UOCl₄ (I4/m) by the Bethe-Salpeter equation (on r2SCAN's bands) → total oscillator strength of the first bright exciton 0.14 per nm³, height of the lowest singlet exciton above the lowest triplet 4.9 meV, best-polarised oscillator strength of the first bright exciton 0.2 per nm³, binding energy of the lowest singlet exciton by the Bethe-Salpeter equation 1.840 eV, height of the first bright exciton above the lowest singlet 643 meV
KSb4F13 (I4/m) by the Bethe-Salpeter equation (on r2SCAN's bands) → total oscillator strength of the first bright exciton 8.42 per nm³, height of the lowest singlet exciton above the lowest triplet 1270.8 meV, best-polarised oscillator strength of the first bright exciton 12.6 per nm³, binding energy of the lowest singlet exciton by the Bethe-Salpeter equation 1.504 eV, height of the first bright exciton above the lowest singlet 115 meV
NH₄CdCl₃ (Pnma) by the Bethe-Salpeter equation (on r2SCAN's bands) → total oscillator strength of the first bright exciton 0.85 per nm³, height of the lowest singlet exciton above the lowest triplet 362.1 meV, best-polarised oscillator strength of the first bright exciton 2.5 per nm³, binding energy of the lowest singlet exciton by the Bethe-Salpeter equation 0.768 eV, height of the first bright exciton above the lowest singlet 75 meV, separation of the lowest singlet from the first that isn't dark 0.000 meV
HfI₂Cl₂ (P2/c) by the Bethe-Salpeter equation (on r2SCAN's bands) → total oscillator strength of the first bright exciton 0.23 per nm³, height of the lowest singlet exciton above the lowest triplet 266.0 meV, binding energy of the lowest singlet exciton by the Bethe-Salpeter equation 1.124 eV, height of the first bright exciton above the lowest singlet 141 meV